formula  symmetry  theory  CBM effective mass [m0]
AgIn2AlF6  Fm-3m  LDA  0.56